First-principles data

Formula & Symmetry & Functional & Remark & Result \\
\hline
PdCo3 & Pm-3m & PBE & - & conventional cell volume 48.52 Å³; number of atoms in the cell 4; volume per atom 12.13 Å³ \\
PbSn4S5 & R-3m & MACE-MPA-0 (machine-learned potential) & - & conventional cell volume (hexagonal axes) 766.0 Å³; number of formula units Z 3 \\
trigonal Ti$_{2}$C & P$\bar{3}$m1 & r2SCAN & - & conventional cell volume (3 atoms) 39.83 Å³ \\
LiSiC2 & I-4m2 & r2SCAN & - & conventional cell volume 488.6 Å³; number of formula units Z 8 \\
orthorhombic Cu$_{3}$VO$_{4}$ & Pnma & r2SCAN+U & - & conventional cell volume 371.5 Å³; number of formula units Z 4 \\
hexagonal WOs$_{3}$B$_{8}$ & P6$_{3}$/mmc & r2SCAN & - & conventional cell volume (Z = 2) 217.9 Å³ \\
orthorhombic TaCoNi$_{2}$ & Amm2 & SevenNet-l3i5 (machine-learned potential) & - & conventional cell volume 194.3 Å³; number of formula units Z 4 \\
trigonal TiCrSe$_{2}$ & P$\bar{3}$1m & r2SCAN & doubtful: it relaxed to a cell whose proportions differ from the given one's by over 8% & conventional cell volume 230.4 Å³; number of atoms in the cell 12 \\
TaTcIrIn & P42/mmc & r2SCAN & - & conventional cell volume 130.5 Å³; number of formula units Z 2 \\
orthorhombic K$_{2}$CrS$_{2}$ & Ibam & r2SCAN+rVV10 & - & conventional cell volume (Z = 4) 522.4 Å³ \\
tetragonal CuMoF$_{8}$ & P42$_{1}$2 & r2SCAN+U & - & conventional cell volume (20 atoms) 357.2 Å³; volume per atom 17.86 Å³ \\
trigonal BaAg$_{2}$MnV$_{2}$O$_{8}$ & P$\bar{3}$ & r2SCAN+U & - & conventional cell volume 194.9 Å³; number of formula units Z 1 \\